First-principles data

When trigonal Br2 Sb1 Y2 (space group P$\bar{3}$m1) is calculated with r2SCAN+rVV10, the Fermi-level DOS including spin-orbit effects is 0.30 per eV per atom. We ran r2SCAN on orthorhombic Al1 N1 O1 Zn1 (space group Pmc2$_1$) (at 600 K) and found that its phonon frequency below which 50% of the heat is carried is 75 cm⁻¹ and its phonon frequency below which 90% of the heat is carried is 350 cm⁻¹. We ran r2SCAN on a self-trapped hole in Hf2RhIrAs2 (space group Pm) (remark: no self-trapped carrier was found) and found that its stabilisation energy of the self-trapped state is 0.00 eV. We ran MS-B86bl on cubic Fe1 Ga1 Rh1 Zr1 (space group F$\bar{4}$3m) (at 9 GPa) and found that its calculated minimum direct band gap is 0.206 eV. When rhombohedral NiSnF$_6$·6H$_2$O (space group R$\bar{3}$) is calculated with r2SCAN+U+rVV10, the electron band mass is 0.73 m₀. We ran r2SCAN on Sc8GaS4 (space group I4/m) and found that its resistivity–mean free path product along the worst axis is 39.8 ×10⁻¹⁶ Ω m². When cubic tin(IV) hydride (space group I$\bar{4}$3m) is calculated with HSE06+D3, the calculated band-gap energy is 6.99 eV. We ran HSE06 on tetragonal Co1 Cs2 F4 (space group I4/mmm) and found that its calculated band-gap energy is 5.09 eV.